According to DFT (r2SCAN), tetragonal Hf3ZrSi4Se2S2 (I4mm) has a unit cell volume of 428.0 Å³ and a number of formula units Z of 2. At the PET-MAD-S 1.6 (machine-learned potential) level, orthorhombic MgAl2 (Cmcm) shows a unit-cell volume (Z = 4) of 213.5 Å³ and a volume per atom of 17.79 Å³. At the r2SCAN0 level, MgHgSi2P4 (I-4) shows a conventional cell volume of 330.3 Å³, a number of atoms in the cell of 16 and a volume per atom of 20.64 Å³. At the DFT-PBE level, hexagonal UCo3B2 (P6/mmm) shows a unit cell volume of 64.44 Å³ and a number of atoms in the cell of 6. At the hybrid DFT (HSE06) level, rhombohedral Al5GaN5P (R3) shows a cell volume (hexagonal axes, 36 atoms) of 425.6 Å³. At the DFT-PBEsol level, trigonal NbVN2 (P3m1) shows a unit cell volume (4 atoms) of 46.43 Å³. According to hybrid DFT (HSE06), ZnS (Cm) has a unit-cell volume (16 atoms) of 318.9 Å³. At the DFT (r2SCAN) level, Sr4CoAu (P4/mmm) (remark: doubtful) shows a cell volume V (Z = 1) of 226.5 Å³. At the DFT (r2SCAN) level, hexagonal Al4SnC4 (P63mc) shows a unit-cell volume of 224.8 Å³ and a number of formula units Z of 2. At the DFT (LDA) level, TaN (P63/mmc) shows a unit-cell volume of 41.45 Å³ and a number of atoms in the cell of 4. At the MACE-MPA-0 (machine-learned potential) level, rhombohedral GaSbPAs (R3m) shows a unit-cell volume (hexagonal axes) of 337.2 Å³ and a number of formula units Z of 3. At the MACE-MPA-0 (machine-learned potential) level, Ba2RuTaO6 (Fm-3m) shows a conventional cell volume (40 atoms) of 553.2 Å³.